{"compound": "NaAgRhCl6", "space_group": "P-31c", "method": "DFT (r2SCAN)", "zz component of the Na electric-field-gradient tensor in its principal axis system [×10²¹ V/m²]": 0.32, "asymmetry parameter of the electric field gradient at Na": 0.00, "magnitude of e²qQ/h at the Na site [MHz]": 0.803, "Na NQR frequency ν_NQR (highest line) [MHz]": 0.402, "zz component of the Ag electric-field-gradient tensor in its principal axis system [×10²¹ V/m²]": -0.38, "asymmetry parameter of the electric field gradient at Ag": 0.00}
{"compound": "K2AgCaBr5", "space_group": "Cmc21", "method": "r2SCAN+rVV10", "centroid of the K-projected phonon DOS [cm-1]": 104, "centroid of the Ag-projected phonon DOS [cm-1]": 65, "centroid of the Ca-projected phonon DOS [cm-1]": 173, "centroid of the Br-projected phonon DOS [cm-1]": 93}
{"compound": "Ca2Cu2In", "space_group": "Immm", "method": "PET-MAD-S 1.6 (machine-learned potential)", "lowest ω_opt(Γ) (< 0 if imaginary) [cm-1]": 92.58}
{"compound": "Sr3HgIn", "space_group": "Cmcm", "method": "DFT (r2SCAN)", "Fermi-level DOS including spin-orbit effects [per eV per atom]": 0.67}
{"compound": "LaPtAl3", "space_group": "I4mm", "method": "hybrid DFT (HSE06)", "lowest ω_opt(Γ) (< 0 if imaginary) [cm-1]": 81.72}
{"compound": "SrInAs", "space_group": "P3m1", "method": "r2SCAN+rVV10", "ΔEf [eV/atom]": -0.86}
{"compound": "Eu6Mg7H26", "space_group": "C2/m", "method": "r2SCAN and HSE06", "remark": "has imaginary modes", "optical dielectric constant": 4.69, "refractive index": 2.17, "optical anisotropy Δn": 0.028, "reflectivity below the band gap": 0.136, "optical polarizability [Å³ per formula unit]": 58.2, "maximum polar-mode LO frequency ωLO [cm-1]": 1439}
{"compound": "TlPb2YBr8", "space_group": "P2/m", "method": "r2SCAN+rVV10", "E_above_hull [meV atom⁻¹]": 63, "E_coh [eV/atom]": 3.41, "ρ_calc [g/cc]": 5.17, "formation energy per atom including spin-orbit coupling [eV/atom]": -1.286}
{"compound": "LiHgPaCl6", "space_group": "P-31c", "method": "r2SCAN+rVV10 shifted to the HSE06 gap", "refractive index at 589 nm (E ⊥ c)": 1.93, "refractive index at 589 nm for light polarized along c": 2.11}
{"compound": "Cu3TaSe2S2", "space_group": "Cmm2", "method": "DFT (r2SCAN)", "rigidity modulus [GPa]": 26, "modulus of elasticity in tension [GPa]": 64}
{"compound": "C6HOF5", "space_group": "P21/c", "method": "r2SCAN+rVV10", "electron effective mass at 4° from [101] [mₑ]": 0.58, "me*[010] [mₑ]": 0.65, "electron effective mass at 17° from [10−1] [mₑ]": 0.71}
{"compound": "LiTiTe2", "space_group": "P-3m1", "method": "DFT (r2SCAN)", "Ti 3d electron count per atom (filled states)": 2.8, "DOS-weighted average of E − EF over occupied Ti 3d states [eV]": -2.19, "Te 5s electron count per atom (filled states)": 1.8, "DOS-weighted average of E − EF over occupied Te 5s states [eV]": -11.63, "Te 5p electron count per atom (filled states)": 4.7, "DOS-weighted average of E − EF over occupied Te 5p states [eV]": -3.26}